Simulation summary

At the DFT (r2SCAN) level, TiNb4Te2S6 (space group P-1) shows a formation energy of -1.11 eV per atom.

According to DFT (r2SCAN), AgC$_8$V$_{15}$ (space group Cm, no. 8) has a formation energy of -0.41 eV per atom.

According to DFT (r2SCAN), Al7BN8 (space group P3m1) has a formation energy of -1.48 eV per atom.

According to DFT (PBEsol), iron monoboride (FeB) (space group Cmcm, no. 63) has a formation energy of -0.46 eV per atom. Measurements on FeB (Pnma) find a formation enthalpy of -17 kcal/mol (298 K).

According to DFT (r2SCAN), melilite-type Be$_2$GeO$_7$Sm$_2$ has a formation energy of -3.11 eV per atom.

At the DFT (r2SCAN) level, BaPbSr (space group Pnma, no. 62) shows a formation energy of -0.76 eV per atom.

At the DFT (r2SCAN) level, La$_5$NSn$_3$ (space group C2/m, no. 12) shows a formation energy of -1.06 eV per atom.

According to r²SCAN+U+rVV10, O$_4$PtV (space group I4$_1$md, no. 109) has a formation energy of -1.62 eV per atom.

According to r²SCAN+rVV10, Br$_4$Cs$_2$Ra (space group I$\bar{4}$2d, no. 122) has a formation energy of -2.24 eV per atom.

According to DFT (PBEsol), C$_4$Cr$_2$TaW (space group C2/m, no. 12) has a formation energy of -0.07 eV per atom.

According to r²SCAN+rVV10, silver gallium ditelluride (AgGaTe$_2$) (space group P2$_1$/c, no. 14) has a formation energy of -0.26 eV per atom. As measured, AgGaTe2 (I-42d) has a formation enthalpy of -140.2 kJ/mol.

According to DFT (r2SCAN), KCu3O4 (space group P4/mmm) has a formation energy of -0.93 eV per atom.

At the DFT (r2SCAN) level, HoFe6Ga6 (space group Immm) shows a formation energy of -0.28 eV per atom.

At the SevenNet-l3i5 (machine-learned potential) level, GeMnNi (space group P6$_3$/mmc, no. 194) shows a formation energy of -0.27 eV per atom.

According to r²SCAN+rVV10, BrCs$_3$O (space group P6$_3$/mmc, no. 194) has a formation energy of -1.58 eV per atom.

According to DFT (r2SCAN), Sr2PdPtIn4 (space group Amm2) has a formation energy of -0.75 eV per atom.